First-principles data

crystal, symmetry, method, result
Mg2Ti3Pd17Au6, "P4/mmm, No. 123", r2SCAN, volume of the conventional unit cell (28 atoms) 432.9 Å³
ferroelectric LiTaO3, R3c, MACE-MPA-0 (machine-learned potential), volume of the conventional unit cell (hexagonal axes) 326.0 Å³; number of atoms in the cell 30